{"formula": "AlCuY2", "sg": "P4/mmm", "xc": "optB88-vdW", "formation enthalpy [eV atom⁻¹]": -0.37}
{"formula": "BiYNa2Te2Se2", "sg": "P2/m", "xc": "PET-MAD-S 1.6 (machine-learned potential)", "speed of sound (shear waves, polycrystal) [km s⁻¹]": 1.974, "Debye temperature from elastic constants [K]": 210.5}
{"formula": "a-Hf0.76Sr0.24OxNy (N/(N+O) = 0.16)", "xc": "r²SCAN+rVV10", "remark": "a learned potential made the glass", "mass per unit volume [g/cm³]": 8.273, "modulus of elasticity in tension [GPa]": 117.265, "avg. CN of cations": 6.153, "mean bond distance [Å]": 2.239, "per-atom formation energy [eV atom⁻¹]": -3.302}
{"formula": "AuPtBi2O7", "sg": "Imma", "case": "(100) slab", "xc": "DFT (r2SCAN)", "surface energy [J m-2]": 0.65}
{"formula": "DyErY2N4", "sg": "P2/m", "xc": "hybrid DFT (HSE06)", "remark": "4f levels left out", "computed energy gap [eV]": 1.00}
{"formula": "Co2CuF9", "sg": "C2", "xc": "r²SCAN+U", "remark": "has imaginary modes", "minimum phonon frequency (negative if imaginary) [cm⁻¹]": -70, "highest phonon frequency ω_max [cm⁻¹]": 678, "highest Γ-point LO phonon wavenumber [cm⁻¹]": 677}
{"formula": "NaCl-type barium sulfide", "case": "(100) slab", "xc": "DFT (r2SCAN)", "surface energy [J m-2]": 0.37}
{"formula": "AgZrSc", "sg": "Cmcm", "xc": "DFT (r2SCAN)", "Sc 3d orbital occupancy per atom": 1.8, "centroid of the occupied Sc 3d PDOS (EF = 0) [eV]": -1.39, "Zr 4d orbital occupancy per atom": 3.2, "centroid of the occupied Zr 4d PDOS (EF = 0) [eV]": -1.36, "Ag 4d orbital occupancy per atom": 9.7, "centroid of the occupied Ag 4d PDOS (EF = 0) [eV]": -5.24}
{"formula": "dehydroxylated pyrophyllite (Al2Si4O11)", "case": "chlorine incorporated on the oxygen sublattice, site 1a at 0 0 0", "xc": "hybrid DFT (HSE06)", "transition level (+/−) above Ev [eV]": 4.46, "transition level (+/−) below Ec [eV]": 1.65}
{"formula": "AgPd2", "sg": "I4/mmm", "xc": "DFT (r2SCAN)", "Pd 4d orbital occupancy per atom": 9.4, "centroid of the occupied Pd 4d PDOS (EF = 0) [eV]": -2.13, "Ag 4d orbital occupancy per atom": 9.8, "centroid of the occupied Ag 4d PDOS (EF = 0) [eV]": -4.20}
{"formula": "AuIn", "sg": "Pm-3m", "xc": "WC", "cell volume per atom [Å³ per atom]": 20.4}
{"formula": "PtSrF6", "sg": "R-3", "xc": "DFT (r2SCAN)", "bulk modulus divided by modulus of rigidity": 2.24, "longitudinal sound velocity [km s⁻¹]": 2.28, "sound velocity vT (shear mode) [km s⁻¹]": 1.21, "average elastic wave velocity vm [km s⁻¹]": 1.35, "Debye temp. [K]": 160, "theoretical minimum κL [W/m-K]": 0.42}
{"formula": "Zr3Se2Te4", "sg": "P-3m1", "case": "tin incorporated on the zirconium sublattice (next to 6 Te), 1 in 12", "xc": "DFT (LDA)", "density of states within about 0.4 eV of the Fermi energy [states/eV per atom]": 0.344}
{"formula": "Y2TaPt4Si3", "sg": "P-4m2", "xc": "DFT (r2SCAN)", "electric field gradient (EFG) Vzz at yttrium nuclei [×10²¹ V/m²]": -3.69, "(Vxx − Vyy)/Vzz at the Y site": 0.23, "electric field gradient (EFG) Vzz at tantalum nuclei [×10²¹ V/m²]": -6.94, "(Vxx − Vyy)/Vzz at the Ta site": 0.00, "absolute value of eQV_zz/h at the tantalum nucleus [MHz]": 532, "frequency of the uppermost Ta NQR line [MHz]": 114}
{"formula": "Sc4GeO8", "sg": "C2/m", "case": "(100) slab, 15.1 Å film", "xc": "DFT (LDA)", "surface electron affinity χ [eV]": 5.30}
{"formula": "IrYLaGe2", "sg": "C2/m", "xc": "DFT (r2SCAN)", "bulk resistivity times mean free path along the axis where the product is largest [×10⁻¹⁶ Ω m²]": 40.1}
{"formula": "SnWO4(010) (Pnna) deposited on Nb2O5(100) (C2/c)", "xc": "r²SCAN+rVV10", "separation work [J m-2]": 0.568, "minimum distance across the interface d_min [Å]": 2.34}
{"formula": "Cu2LaSrSb2", "sg": "P-3m1", "xc": "OFR2", "remark": "doubtful: it includes the strain energy of another functional's geometry", "formation enthalpy [eV atom⁻¹]": -0.83}
{"formula": "SnZn3K2As4", "sg": "Cm", "xc": "r²SCAN+rVV10", "K 3p orbital occupancy per atom": 6.0, "centroid of the occupied K 3p PDOS (EF = 0) [eV]": -14.73, "Zn 3d orbital occupancy per atom": 10, "centroid of the occupied Zn 3d PDOS (EF = 0) [eV]": -7.23, "Sn 5s orbital occupancy per atom": 1.3, "centroid of the occupied Sn 5s PDOS (EF = 0) [eV]": -8.39}
{"formula": "AgNi4Zr", "sg": "F-43m", "case": "(100) slab, terminated by 2 Ni, with Zr beneath", "xc": "DFT (r2SCAN)", "WF [eV]": 4.63}
{"formula": "Pt(110) (Fm-3m) deposited on MoO3(100) (Pnma)", "xc": "r²SCAN+rVV10", "remark": "this method failed a lab check: work of separation", "separation work [J m-2]": 1.01}
{"formula": "WLa3N5", "sg": "I4/mcm", "xc": "HSE06 with spin–orbit coupling", "a-axis electrical conductivity per relaxation time σ/τ of the undoped material at 900 K [×10¹⁸ per Ω m s]": 0.0014, "c-axis electrical conductivity per relaxation time σ/τ of the undoped material at 900 K [×10¹⁸ per Ω m s]": 0.00066}
{"formula": "TlMgCl3 (thallium magnesium chloride)", "sg": "Pnma", "xc": "r²SCAN+rVV10", "distance to the convex hull [meV per atom]": 0.0, "E_coh [eV atom⁻¹]": 3.47, "crystal density [g/cm³]": 4.59, "SOC-corrected formation energy [eV atom⁻¹]": -1.814}
{"formula": "KMoO2(PO4)", "sg": "Fddd", "xc": "DFT (r2SCAN)", "maximum polar LO phonon wavenumber [cm⁻¹]": 1202}